DFT results

Ti6PtSn in Pm-3 | r2SCAN | E_hull 24 meV/atom | cohesive energy E_c 5.13 eV per atom | DOS at the Fermi level 1.00 per eV per atom | bare Sommerfeld coefficient 18.80 mJ/(mol K²) | ρ 7.44 g/cm³ | formation energy with SOC -0.499 eV per atom
NiTe5 in P2/m | PBEsol+DMFT | electronic specific heat coefficient C_el/T 7.044 mJ/(mol K²)
Sr2YS3 in P-3m1 | r2SCAN | E_hull 30 meV/atom | cohesive energy E_c 5.13 eV per atom | DOS at the Fermi level 0.23 per eV per atom | bare Sommerfeld coefficient 3.30 mJ/(mol K²) | ρ 4.00 g/cm³
RbK2Cu2Cl6 in C2/m | r2SCAN+rVV10 | E_hull 57 meV/atom | cohesive energy E_c 3.26 eV per atom | DOS at the Fermi level 0.48 per eV per atom | bare Sommerfeld coefficient 12.5 mJ/(mol K²) | ρ 2.63 g/cm³
MnFeSi2 in P21 | r2SCAN, quasi-harmonic to first order, at constant pressure, with the electrons' part, if any | constant-pressure heat capacity C_p at room temperature computed with the r2SCAN functional 89.2 J/(mol K)
Ca2Ni3ZnP4 in P-4m2 | r2SCAN | E_hull 84 meV/atom | cohesive energy E_c 4.14 eV per atom | DOS at the Fermi level 0.31 per eV per atom | bare Sommerfeld coefficient 7.2 mJ/(mol K²) | ρ 4.94 g/cm³
ScHf2In3 in P4/mmm | r2SCAN | E_hull 1 meV/atom | cohesive energy E_c 4.35 eV per atom | DOS at the Fermi level 0.51 per eV per atom | bare Sommerfeld coefficient 7.14 mJ/(mol K²) | ρ 9.57 g/cm³ | formation energy with SOC -0.359 eV per atom
CrB-type ZrAl in Cmcm, temperature: 1200 | PET-OMAD, anharmonic (SCPH), on a structure that the potential relaxed and DFT didn't | vibrational entropy at 1200 K from SCPH with a machine-learning potential 124.6 J/(mol K) | minimum T with no imaginary phonon modes (SCPH + MLIP) 0.0 K | anharmonicity measure σ^A at 1200 K without zero-point motion (SCPH, machine-learned potential) 0.32
Rh4Co in I4/mmm | PBEsol+DMFT | electronic specific heat coefficient C_el/T 33.085 mJ/(mol K²)
La6Mg5In in Cmmm | r2SCAN | E_hull 10 meV/atom | cohesive energy E_c 3.10 eV per atom | DOS at the Fermi level 1.15 per eV per atom | bare Sommerfeld coefficient 32.5 mJ/(mol K²) | ρ 4.72 g/cm³
Ni4Al in I4/m | r2SCAN | E_hull 49 meV/atom | cohesive energy E_c 4.73 eV per atom | DOS at the Fermi level 0.87 per eV per atom | bare Sommerfeld coefficient 10.25 mJ/(mol K²) | ρ 7.96 g/cm³
ZrTiMoO6 in Pc | r2SCAN+U | vibrational contribution to the entropy at 50 K 7.2 J/(mol K) | vibrational contribution to the entropy at 100 K 32.4 J/(mol K) | vibrational contribution to the entropy at 200 K 99.0 J/(mol K) | vibrational contribution to the entropy at 298 K 160.2 J/(mol K) | vibrational contribution to the entropy at 600 K 294.3 J/(mol K) | vibrational contribution to the entropy at 1000 K 404.1 J/(mol K)
La3Ag4Zn4 in Immm | r2SCAN | E_hull 52 meV/atom | cohesive energy E_c 2.93 eV per atom | DOS at the Fermi level 0.80 per eV per atom | bare Sommerfeld coefficient 20.7 mJ/(mol K²) | ρ 7.57 g/cm³
YCu4Zn8 in I4/mmm | first-order quasi-harmonic phonons in HSE06 (with r2SCAN's k-mesh correction) | α_L (directional avg., 300 K, HSE06) 20.0 ppm/°C | HSE06 Grüneisen parameter γ at room temperature 2.00 | HSE06 thermal pressure coefficient at room temperature 5.39 MPa/K | HSE06 bulk modulus (Reuss average) at room temperature 84.6 GPa | isobaric molar heat capacity at room temperature using the HSE06 hybrid functional 326 J/(mol K) | quasi-harmonic atomic volume at room temperature (HSE06) 15.17 A^3/atom
CaB2C6 in Fmm2 | r2SCAN | isochoric heat capacity C_V at T = 50 K 11.7 J/(mol K) | isochoric heat capacity C_V at T = 100 K 29.7 J/(mol K) | isochoric heat capacity C_V at T = 200 K 65.7 J/(mol K) | isochoric heat capacity C_V at T = 298 K 98.1 J/(mol K) | isochoric heat capacity C_V at T = 600 K 165.6 J/(mol K) | isochoric heat capacity C_V at T = 1000 K 198.9 J/(mol K)
Ti5VRh6 in Immm | r2SCAN | E_hull 0.0 meV/atom | cohesive energy E_c 5.84 eV per atom | DOS at the Fermi level 0.59 per eV per atom | bare Sommerfeld coefficient 16.6 mJ/(mol K²) | ρ 8.61 g/cm³